Computed values

Formula & Space group & Functional & Result \\
\hline
GdBiO$_4$ & P2$_1$/c, no. 14 & r²SCAN & shear modulus (Hill average) 58.87 GPa; Young's modulus (Hill average) 153.3 GPa; largest spin moment on one atom 6.917 μB; Poisson's ratio (Hill average) 0.302; longitudinal speed of sound in a polycrystal 4.898 km/s; transverse speed of sound in a polycrystal 2.610 km/s \\
In2GeS5 & P1 & PET-MAD-S 1.6 (machine-learned potential) & shear modulus (Hill average) 12.62 GPa; Young's modulus (Hill average) 31.20 GPa; Poisson's ratio (Hill average) 0.235; longitudinal speed of sound in a polycrystal 3.277 km/s; transverse speed of sound in a polycrystal 1.927 km/s; elastic Debye temperature 208.8 K \\